| compound | space group | method | result |
|---|---|---|---|
| Ti3Mn3Si2As | P-62m | r2SCAN | ρ$_{calc}$ 5.52 g cm⁻³; energy relative to competing phases 20 meV per atom; cohesive energy per atom 4.68 eV/atom; DOS at E$_{F}$ 0.23 per eV per atom |
| LiRhF$_{4}$ | Cmmm, orthorhombic | SG4 | wavenumber of the lowest-lying optical phonon at the Brillouin zone centre (negative if imaginary) 55.96 cm⁻¹ |